DFT results

1. Al4ZnIr5 (P4/mmm, #123): r2SCAN volume of the unit cell (10 atoms) 134.1 Å³, volume per atom 13.41 Å³
2. Sn2CuO3 (P2_1/c, #14): r2SCAN+rVV10 volume of the unit cell 984.2 Å³, number of atoms in the cell 72
3. PdMoWV (I4mm, #107): PET-MAD-S 1.6 (machine-learned potential) volume of the unit cell 481.7 Å³, number of atoms in the cell 32
4. Pb2SiC (R3m): PBEsol volume of the unit cell (hexagonal axes) 507.1 Å³, number of formula units Z 6